{"formula": "V3Si2O8", "sg": "C2, monoclinic", "xc": "r2SCAN+U", "ρ [g/cm3]": 4.27, "energy relative to the most stable decomposition products [meV atom⁻¹]": 75}
{"formula": "Li2SmScFe2H12", "sg": "I-42d", "xc": "r2SCAN", "ρ [g/cm3]": 3.96, "energy relative to the most stable decomposition products [meV atom⁻¹]": -87}
{"formula": "Be8GeSi2As2Se7", "sg": "Pmm2, orthorhombic", "xc": "r2SCAN", "ρ [g/cm3]": 4.16, "energy relative to the most stable decomposition products [meV atom⁻¹]": 24, "atomisation energy per atom [eV atom⁻¹]": 4.04}
{"formula": "amorphous Si88Sr12 oxide", "xc": "a learned potential", "mass density [g/cm3]": 2.475, "number density [atoms/nm³]": 65.723, "mean cation coordination number": 4.293}
{"formula": "Ti2N2Se", "sg": "P-3m1, trigonal", "xc": "r2SCAN", "ρ [g/cm3]": 5.229, "mean nearest-neighbour (NN) spacing [angstrom]": 2.164, "lattice parameter a [angstrom]": 3.418, "lattice parameter c [angstrom]": 6.363, "average distance from the Ti site to its 4 nearest neighbors [angstrom]": 2.012}
{"formula": "melt-quenched amorphous Al0.95La0.05O1.5", "xc": "r2SCAN+rVV10", "remark": "a learned potential made the glass", "mass density [g/cm3]": 3.40}
{"formula": "K2Zr(BO3)2", "sg": "R-3m, rhombohedral", "xc": "r2SCAN", "ρ [g/cm3]": 3.37, "energy relative to the most stable decomposition products [meV atom⁻¹]": -33, "atomisation energy per atom [eV atom⁻¹]": 6.19}
{"formula": "CaZnTi4O8", "sg": "Amm2", "xc": "r2SCAN", "ρ [g/cm3]": 4.920, "mean nearest-neighbour (NN) spacing [angstrom]": 2.040, "lattice parameter a [angstrom]": 10.03, "length of lattice vector b [angstrom]": 2.967, "lattice parameter c [angstrom]": 9.644, "average distance from the Zn site to its 6 nearest neighbors [angstrom]": 2.189}
{"formula": "PbO", "sg": "Aem2, orthorhombic", "xc": "r2SCAN+rVV10", "ρ [g/cm3]": 9.91, "experimental value": "PbO (phase not stated): density 9.53 g/cm³ (specific gravity; yellow lead oxide, sold as litharge)"}
{"formula": "Pd5NiGe4", "sg": "Pm, monoclinic", "xc": "PBEsol", "ρ [g/cm3]": 9.656, "mean nearest-neighbour (NN) spacing [angstrom]": 2.436, "lattice parameter a [angstrom]": 6.608, "length of lattice vector b [angstrom]": 3.137, "lattice parameter c [angstrom]": 7.312, "β angle of the conventional unit cell [°]": 90.92}
{"formula": "Zr2Ni", "sg": "I4/mmm, tetragonal", "xc": "r2SCAN", "ρ [g/cm3]": 7.20, "energy relative to the most stable decomposition products [meV atom⁻¹]": 69, "atomisation energy per atom [eV atom⁻¹]": 5.56, "D(EF) [per eV per atom]": 0.70, "experimental value": "Zr2Ni (I4/mcm): density 7.234 g/cm³ (single crystal, 293 K)"}
{"formula": "CoFeNb2Te4", "sg": "P3m1, trigonal", "xc": "r2SCAN", "ρ [g/cm3]": 6.68, "energy relative to the most stable decomposition products [meV atom⁻¹]": 81, "atomisation energy per atom [eV atom⁻¹]": 4.30}